{"formula": "chalcopyrite copper aluminum diselenide", "case": "substitutional Si impurity at the Al site", "xc": "DD-RSH-CAM", "remark": "further charges may be stable", "E(+1/-1) - E_VBM [eV]": 2.34, "E_CBM - E(+1/-1) [eV]": 0.70}
{"formula": "B2CaO6Sr2", "sg": "R-3m", "case": "substitutional N impurity at the O site", "xc": "r2SCAN with HSE06 band edges", "remark": "The perfect crystal gains by a distortion that a defect or a carrier set off in another calculation, so it is probably unstable at 0 K, and these numbers are for the undistorted form", "E(+1/0) - E_VBM [eV]": 0.34, "E_CBM - E(+1/0) [eV]": 4.88, "E(0/-1) - E_VBM [eV]": 2.45, "E_CBM - E(0/-1) [eV]": 2.77}
{"formula": "beta-gallium(III) oxide", "case": "interstitial H atom next to a substitutional Zr impurity at the Ga site", "xc": "HSE", "E(+2/0) - E_VBM [eV]": 3.80, "E_CBM - E(+2/0) [eV]": 0.38}
{"formula": "pentabismuth heptaoxide nitrate (Bi5O7(NO3))", "sg": "P2_1/c", "case": "Bi vacancy, Wyckoff position 4e at (0.3, 0.56, 0.41)", "xc": "HSE", "E(-1/-3) - E_VBM [eV]": 1.94, "E_CBM - E(-1/-3) [eV]": 1.97}
{"formula": "wurtzite aluminum nitride", "sg": "P6_3mc", "case": "substitutional Ti impurity at the Al site next to a substitutional Ge impurity at the Al site", "xc": "PBE0", "E(+2/+1) - E_VBM [eV]": 3.27, "E(+1/-1) - E_VBM [eV]": 4.80, "E(-1/-2) - E_VBM [eV]": 5.89}
{"formula": "orthorhombic magnesium germanium nitride", "case": "Ge antisite on the Mg site", "xc": "r2SCAN with HSE06 band edges", "remark": "further charges may be stable", "E(+2/0) - E_VBM [eV]": 3.15, "E_CBM - E(+2/0) [eV]": 0.99}
{"formula": "BaCuScS3", "sg": "Cmcm", "case": "Cu on Sc's site", "xc": "r2SCAN with HSE06 band edges", "E(-1/-2) - E_VBM [eV]": 0.75, "E_CBM - E(-1/-2) [eV]": 1.02}
{"formula": "zinc silicate-III", "case": "interstitial H atom", "xc": "DD-RSH-CAM", "E(+1/-1) - E_VBM [eV]": 6.15, "E_CBM - E(+1/-1) [eV]": 0.91}